Calculated properties

In the lab, AlSb (zincblende, F-43m) shows a formation enthalpy of -50.4 kJ/mol (298.15 K). According to PET-OMAD-S (machine-learned potential), AlSb in P42/mnm has an energy of formation of 0.0 eV per atom.
At the HSE06+SOC level, p-type conduction in fluorite ThO2 shows a Seebeck coefficient at 600 K (doping 1e+18 per cm³) of 846 μV/K, a Seebeck coefficient at 600 K (doping 1e+19 per cm³) of 648 μV/K, a Seebeck coefficient at 600 K (doping 1e+20 per cm³) of 450 μV/K and a Seebeck coefficient at 600 K (doping 1e+21 per cm³) of 256 μV/K.
According to r²SCAN+SOC, conduction-band electrons in Ba4HfTi3O12 in I4mm has a Seebeck coefficient at 900 K (doping 1e+18 per cm³) of -706 μV/K, a Seebeck coefficient at 900 K (doping 1e+19 per cm³) of -508 μV/K, a Seebeck coefficient at 900 K (doping 1e+20 per cm³) of -315 μV/K and a Seebeck coefficient at 900 K (doping 1e+21 per cm³) of -154 μV/K.
At the r²SCAN with HSE06 band edges level, a missing O atom in Bi6Ti3TeO18 in P1 (position 1a, x/a = 0.39, y/b = 0.04, z/c = 0.91) (remark: further charges may be stable) shows a transition level above valence band (+2/0) of 3.22 eV and a transition level below conduction band (+2/0) of 0.53 eV.
According to HSE06+SOC, the In0.125Al0.4375Ga0.4375N/GaN heterojunction on a (0001) GaN substrate (remark: this method failed a lab check: barrier for holes) has a hole barrier from the first layer into the second of -0.214 eV.
At the r2SCAN level, Th2Fe2In in Cmmm shows an energy of formation of -0.1 eV per atom.
At the r²SCAN+rVV10 with HSE06 band edges level, the NdSF (001)/SnO (001) interface (remark: 4f levels left out) shows a valence offset (film less substrate) of -1.73 eV and a conduction offset (film less substrate) of 0.08 eV.
At the r²SCAN+U ΔSCF, scaled to measurement level, rhombohedral YOCl shows an estimated energy of Ce³⁺'s lowest 4f-5d absorption of 3.22 eV.